Simulation summary

| compound | space group | functional | remark | heat of formation [eV/atom] |
|---|---|---|---|---|
| CaLaPtGe2 | C2/m | r2SCAN meta-GGA | - | -1.03 |
| Tl$_{5}$InO$_{4}$ | C2/m, No. 12 | r2SCAN+rVV10 | - | -0.97 |
| Ga$_{3}$Al$_{2}$BN$_{6}$ | P3m1, No. 156 | HSE06 hybrid DFT | - | -0.78 |
| CaBNO5 | P3121 | LAK | doubtful: it includes the strain energy of another functional's geometry | -1.69 |